Computed values

| compound | symmetry | method | result |
|---|---|---|---|
| ordered LuSe0.8S0.2 | I4/mmm | r2SCAN meta-GGA | cell volume V (20 atoms) 433.5 Å³ |
| Sr2BN2Br | R-3m | r2SCAN meta-GGA | cell volume V (hexagonal axes) 391.1 Å³; number of atoms in the cell 18 |
| NiPt2Ag3Bi6 | R-3 | HSEsol | cell volume V (hexagonal axes, Z = 3) 828.5 Å³; volume per atom 23.01 Å³ |
| YNi3Mn2 | P6/mmm | r2SCAN meta-GGA | cell volume V 88.94 Å³; number of formula units Z 1 |
| inverse spinel Mg2SnO4 | Imma | PET-OMat-S (machine-learned potential) | cell volume V (Z = 4) 335.5 Å³ |
| CuBiH4 | Cmmm | rev-vdW-DF2 | cell volume V 135.1 Å³; number of formula units Z 2; volume per atom 11.26 Å³ |
| CoNi4Al5 | P4/mmm | DFT-LDA | cell volume V (10 atoms) 113.3 Å³; volume per atom 11.33 Å³ |
| La3In2Al4 | C2/m | r2SCAN meta-GGA | cell volume V 485.3 Å³; number of atoms in the cell 18; volume per atom 26.96 Å³ |
| Y2AgSn | Fm-3m | DFT (PBEsol) | cell volume V (16 atoms) 387.3 Å³ |
| Au3TaS2Te2 | Cmm2 | SCAN | cell volume V (Z = 2) 432.9 Å³ |
| AlBO3 | C2/c | DFT (PBEsol) | cell volume V 300.8 Å³; number of formula units Z 8 |
| GeNb2O7 | I4/mcm | r2SCAN+rVV10 | cell volume V 520.0 Å³; number of atoms in the cell 40 |
| MgLaAgIn | F-43m | r2SCAN meta-GGA | cell volume V 399.3 Å³; number of atoms in the cell 16 |
| La2ScTiO6 | P4/mmm | DFT (PBE) | cell volume V 129.8 Å³; number of formula units Z 1; volume per atom 12.98 Å³ |
| BaSrPBr | R3m | DFT (PBEsol) | cell volume V (hexagonal axes, Z = 3) 399.3 Å³ |
| Sn7MoO16 | C2 | r2SCANh | cell volume V (Z = 2) 561.6 Å³; volume per atom 11.70 Å³ |